DFT results

Rb2Tl2GeO4 [P21/m] | r2SCAN+rVV10 | mean Bader basin volume (Rb) 24.8 Å³ | mean Bader basin volume (Tl) 28.8 Å³ | mean Bader basin volume (Ge) 8.4 Å³ | mean Bader basin volume (O) 16.4 Å³
LaY4Rh5 [P4/mmm] | r²SCAN | mean Bader basin volume (La) 20.5 Å³ | mean Bader basin volume (Y) 14.6 Å³ | mean Bader basin volume (Rh) 25.3 Å³
YScMg [I4mm, tetragonal] | r²SCAN | mean Bader basin volume (Y) 24.7 Å³ | mean Bader basin volume (Sc) 23.9 Å³ | mean Bader basin volume (Mg) 29.8 Å³
RbTlHfS<sub>3</sub> [P2<sub>1</sub>/m, monoclinic] | r2SCAN+rVV10 | mean Bader basin volume (Rb) 26.8 Å³ | mean Bader basin volume (Tl) 28.6 Å³ | mean Bader basin volume (Hf) 12.6 Å³ | mean Bader basin volume (S) 29.1 Å³